Computed values

rock-salt MgSe [Fm-3m]; WC; unit-cell volume (Z = 4): 162.5 Å³
tetragonal IrW2Ta2 [I4/mmm]; DFT-LDA; unit-cell volume (Z = 2): 159.5 Å³; volume per atom: 15.95 Å³
orthorhombic HfPdBaSe3 [Cmcm]; r²SCAN; unit-cell volume (24 atoms): 577.2 Å³
Ca2ZnO3 [C2/m]; HSE; unit-cell volume (Z = 4): 296.4 Å³; volume per atom: 12.35 Å³
Lu2PBi [R-3m]; GGA-PBE; unit-cell volume (hexagonal axes, Z = 3): 303.3 Å³
rhombohedral magnesium aluminate (MgAl2O4) [R-3]; r²SCAN; unit-cell volume (hexagonal axes): 1527 Å³; number of formula units Z: 18
LaPt2Si [R-3m]; PET-OMat-S (machine-learned potential); unit-cell volume (hexagonal axes): 246.7 Å³; number of formula units Z: 3; volume per atom: 20.56 Å³
triclinic Hg2MgSe2S [P1]; DFT-LDA; unit-cell volume (12 atoms): 307.5 Å³
hexagonal BiAlMg14 [P-6m2]; r²SCAN; unit-cell volume: 360.0 Å³; number of atoms in the cell: 16
NaSr6Ni3O12 [C2]; r2SCAN+U; unit-cell volume: 569.8 Å³; number of atoms in the cell: 44
WC-type ZrSe [P-6m2]; PET-OMAD-S (machine-learned potential); unit-cell volume: 38.86 Å³; number of formula units Z: 1
CaY2Ag3 [P4/mmm]; r²SCAN; unit-cell volume (6 atoms): 145.4 Å³; volume per atom: 24.24 Å³
hexagonal TcNBr [P-6m2]; DFT-LDA; unit-cell volume: 80.20 Å³; number of formula units Z: 2
hexagonal SnTaS2 [P63/mmc]; MACE-MPA-0 (machine-learned potential); unit-cell volume: 172.4 Å³; number of formula units Z: 2
hexagonal GaNiTa [P-62m]; r²SCAN; unit-cell volume: 126.6 Å³; number of atoms in the cell: 9
triclinic Ag2Ge2Si2As5P [P1]; GGA-PBEsol; unit-cell volume: 267.5 Å³; number of formula units Z: 1
SiSe2 [Ibam]; PBE+D3(BJ); unit-cell volume: 323.6 Å³; number of formula units Z: 4; volume per atom: 26.97 Å³
cubic Li6PS5Cl [F-43m]; DFT-LDA; unit-cell volume (Z = 4): 1010 Å³
CsSrUCl6 [P-31c]; r2SCAN+U; unit-cell volume: 717.8 Å³; number of atoms in the cell: 18; volume per atom: 39.88 Å³
monoclinic PuGaSrO5 [C2/c]; r²SCAN; unit-cell volume (Z = 4): 481.9 Å³
trigonal Ag2AsGaO4 [P-3m1]; MS-B86bl; unit-cell volume: 106.9 Å³; number of formula units Z: 1
KMo3Te9 [Cm]; r2SCAN+rVV10; unit-cell volume: 791.2 Å³; number of formula units Z: 2
monoclinic CuZn2CoMg2 [C2/m]; HSE; unit-cell volume (12 atoms): 177.0 Å³
La5Mg4Al [R-3m]; r²SCAN; unit-cell volume (hexagonal axes, 30 atoms): 916.2 Å³